Task: estimate the r²SCAN+rVV10 result for the PtGe$_2$(101)/hexagonal BN(0001) interface (remark: this method failed a lab check: work of separation).
Answer: work of separation 0.453 J/m²

Task: estimate the r²SCAN+rVV10 result for a Tl(0001) coating on NaCl(110) (remark: this method failed a lab check: a work of adhesion's change between two substrates).
Answer: work of separation 0.30 J/m², min(W$_{sep}$, 2γ_metal) 0.30 J/m² and equilibrium wetting angle θ$_{eq}$ 112 degrees

Task: estimate the r²SCAN+rVV10 result for the Nb$_4$N$_5$(100)/Cu$_3$Al(021) interface.
Answer: work of separation 2.00 J/m², closest atomic contact across the interface 1.91 Å and contact potential difference -1.52 eV

Q: What does r²SCAN+rVV10 give for the Mo$_5$Si$_3$(110)/TaNi$_3$(100) interface?
A: The work of separation is 4.55 J/m², the closest atomic contact across the interface is 2.27 Å and the contact potential difference is -0.49 eV.

Task: estimate the r²SCAN+rVV10 result for the Ca$_3$SnO(110)/SrF$_2$(110) interface, lattice match 2.
Answer: work of separation 0.575 J/m², closest atomic contact across the interface 2.26 Å and interface dipole 1.54 eV

Task: estimate the r²SCAN+rVV10 result for the Nb$_5$N$_6$(0001)/K$_2$Se(111) interface (remark: this method failed a lab check: work of separation).
Answer: work of separation 1.61 J/m²

Task: estimate the r²SCAN+rVV10 result for Pnnm FeSe2(010) on Pnma Ca2Si(100).
Answer: work of separation 2.07 J/m², closest atomic contact across the interface 2.47 Å and interface dipole 3.16 eV

Task: estimate the r²SCAN+rVV10 result for I-4 ZnIn2Te4(100) on F-43m TiPtSn(100).
Answer: work of separation 1.18 J/m², closest atomic contact across the interface 2.71 Å and interface dipole 0.67 eV

Q: What does r²SCAN+rVV10 give for a Ga(010) coating on diamond-structured C(001) (remark: this method failed its lab check)?
A: The work of separation is 2.72 J/m², the min(W$_{sep}$, 2γ_metal) is 2.64 J/m² and the equilibrium wetting angle θ$_{eq}$ is 0 degrees.
As measured, Ga on C (graphite) has a work of adhesion of 0.16 J/m² (1273 K, liquid metal, contact angle).

Q: What does r²SCAN+rVV10 give for the hexagonal MoTe$_2$(0001)/CsGeI$_3$(11-20) interface?
A: The work of separation is 0.15 J/m², the closest atomic contact across the interface is 3.75 Å and the interface dipole is 0.07 eV.

Task: estimate the r²SCAN+rVV10 result for the SrZnO$_2$(100)/Gd$_3$BiO$_3$(001) interface.
Answer: work of separation 1.50 J/m², closest atomic contact across the interface 2.16 Å and interface dipole -0.784 eV

Q: What does r²SCAN+rVV10 give for the LiPd(0001)/GaF$_3$(0001) interface (remark: this method failed a lab check: work of separation)?
A: The work of separation is 2.93 J/m².

Task: estimate the r²SCAN+rVV10 result for the Li$_2$PdO$_2$(001)/SnO$_2$(101) interface, lattice match 2.
Answer: work of separation 1.33 J/m², closest atomic contact across the interface 1.82 Å and interface dipole -2.36 eV

Task: estimate the r²SCAN+rVV10 result for C2/m TaSb2(001) on Pbam Ti9Se2(010).
Answer: work of separation 2.44 J/m², closest atomic contact across the interface 2.53 Å and contact potential difference -0.329 eV

Q: What does r²SCAN+rVV10 give for the CaF$_2$(111)/Ta$_2$O$_5$(110) interface?
A: The work of separation is 0.841 J/m², the closest atomic contact across the interface is 2.09 Å and the interface dipole is -0.747 eV.

Q: What does r²SCAN+rVV10 give for the ZnTe(110)/BaMg$_2$Bi$_2$(0001) interface?
A: The work of separation is 0.49 J/m², the closest atomic contact across the interface is 2.75 Å and the interface dipole is 0.82 eV.